Computed values

YGa3 (space group I4/mmm) by DFT (PBEsol) => cell volume (Z = 8) 609.6 Å³
CsFe2P2 (space group I4/mmm) by DFT (PBE) => cell volume 207.9 Å³, number of formula units Z 2, volume per atom 20.79 Å³
CaCl2 (calcium dichloride) (space group Pnma) by hybrid DFT (HSE06) => cell volume (12 atoms) 365.8 Å³
TiNi4Al5 (space group P4/mmm) by DFT (r2SCAN) => cell volume (Z = 1) 125.9 Å³, volume per atom 12.59 Å³
MnV2SbO8 (space group Cmmm) by r2SCAN+U => cell volume 247.9 Å³, number of formula units Z 2, volume per atom 10.33 Å³
K3TaTe4 (space group Cmc21) by DFT (PBE) => cell volume 1313 Å³, number of formula units Z 4
Y3PSe2 (space group P-3m1) by r2SCAN+D3(BJ) => cell volume 139.3 Å³, number of atoms in the cell 6
CsLiSnBr4Cl2 (space group C2) by rev-vdW-DF2 => cell volume (18 atoms) 644.9 Å³, volume per atom 35.83 Å³
Li2BeSiO4 (lithium beryllium silicate) (space group I-4) by DFT (r2SCAN) => cell volume (16 atoms) 140.6 Å³
Ti2In (space group Cmcm) by PET-OMat-S (machine-learned potential) => cell volume 223.4 Å³, number of atoms in the cell 12
Ti4Ni7AgAl4 (space group P-43m) by DFT (r2SCAN) => cell volume (16 atoms) 207.7 Å³
MoPt2 (space group Immm) by DFT (PBEsol) => cell volume (6 atoms) 89.20 Å³, volume per atom 14.87 Å³
CaNb2O6 (space group C2/m) by DFT (r2SCAN) => cell volume (18 atoms) 248.5 Å³, volume per atom 13.81 Å³
NaBF4 (sodium borofluoride) (space group Pmn21) by hybrid DFT (HSE06) => cell volume 152.0 Å³, number of formula units Z 2
alpha-Ga2O3 (space group R-3c) by PET-OMAD-S (machine-learned potential) => cell volume (hexagonal axes, 30 atoms) 291.7 Å³
BaMnF4 (space group Cmc21) by LAK => cell volume 384.7 Å³, number of formula units Z 4, volume per atom 16.03 Å³
Y3ScGa4O12 (space group Pm) by MACE-MPA-0 (machine-learned potential) => cell volume 222.7 Å³, number of formula units Z 1
MgCdSi2As4 (space group I-4) by HSEsol => cell volume 369.6 Å³, number of atoms in the cell 16, volume per atom 23.10 Å³
CaZn2 (space group Imma) by AM05 => cell volume 242.6 Å³, number of atoms in the cell 12
LaY2Co (space group Cmcm) by DFT (r2SCAN) => cell volume 444.3 Å³, number of atoms in the cell 16
Li2BaSi (space group Pmmn) by DFT (r2SCAN) => cell volume 198.0 Å³, number of formula units Z 2
In (indium metal) (space group Fm-3m) by BLYP => cell volume (4 atoms) 125.2 Å³
rock-salt NaCl (space group Fm-3m) by DFT (LDA) => cell volume (8 atoms) 164.0 Å³
TlIn3SbBi3 (space group Amm2) by MACE-MPA-0 (machine-learned potential) => cell volume 496.3 Å³, number of formula units Z 2, volume per atom 31.02 Å³